First-principles data

Pd2CuZn in I4/mmm | r²SCAN+rVV10 | net magnetic moment: 0.00 μB/atom
F1 O1 Sb1 in Aem2 | r²SCAN+D4 | net magnetic moment: 0.00 μB/atom
N12 Rb2 Zn1 in Pca2₁ | r2SCAN | net magnetic moment: 0.00 μB/atom
GeSbAs in Pnma | r2SCAN | net magnetic moment: 0.00 μB/atom
GdScBe2Si2 in P-6m2 | r2SCAN | net magnetic moment: 1.27 μB/atom
layered perovskite Rb₂MgF₄ | r²SCAN+rVV10 | net magnetic moment: 0.00 μB/atom
Au2 Rb1 Si2 in I4/mmm | PBEsol | net magnetic moment: 0.00 μB/atom
C1 Nb2 Se2 in R-3m | r²SCAN+rVV10 | net magnetic moment: 0.00 μB/atom
La1 O2 Sb1 Se1 in I4mm | r2SCAN | net magnetic moment: 0.00 μB/atom
Ba1 I3 Sr1 in Cc | r²SCAN+rVV10 | net magnetic moment: 0.00 μB/atom
Mn1 N1 Si1 U1 in P4/nmm | r²SCAN+rVV10 | net magnetic moment: 1.04 μB/atom
Ba3 Sr1 in P6₃/mmc | r2SCAN | net magnetic moment: 0.00 μB/atom
H1 La1 Se1 in P6₃/mmc | r2SCAN | net magnetic moment: 0.00 μB/atom
La2 Te3 Th1 in Immm | r²SCAN+rVV10 | net magnetic moment: 0.00 μB/atom
BN in P63mc | optB86b-vdW | net magnetic moment: 0.00 μB/atom
cubic CdO₂ in Pa-3 | r²SCAN+rVV10 | net magnetic moment: 0.00 μB/atom
Ba1 O6 V2 in C2/m | r²SCAN+rVV10 | net magnetic moment: 0.00 μB/atom
Hg3 Pb7 S10 in R3m | r²SCAN+rVV10 | net magnetic moment: 0.00 μB/atom
Co1 Mn1 O3 in R-3 | PBE | net magnetic moment: 0.00 μB/atom; vs measured: saturation moment per atom = 0.144 μB (ilmenite, extrapolated to 0 K and infinite field)
Ca2AsI in R-3m | HSEsol | net magnetic moment: 0.00 μB/atom
Ge3 Se1 Te2 in P31m | r²SCAN+D4 | net magnetic moment: 0.00 μB/atom
Bi2 Mo1 O6 in Fmm2 | r²SCAN+rVV10 | net magnetic moment: 0.00 μB/atom
Ba2 Pt1 in R-3m | r2SCAN | net magnetic moment: 0.00 μB/atom
Ge1 Li2 O6 W1 in R3 | r2SCAN | net magnetic moment: 0.00 μB/atom